Crystal, Case, Theory, Remark, Isotropic average of the electron mobility at T = 300 K [cm²/(V s)], Directionally averaged electron mobility in the plane of the applied strain at T = 300 K [cm²/(V s)], "μ_n (300 K, normal to strain plane) [cm²/(V s)]"
2H-MoTe2, (0001) in-plane biaxial strain of -1%, PBEsol on HSE06 bands with spin–orbit coupling, doubtful, 167.9, 162.0, 179.7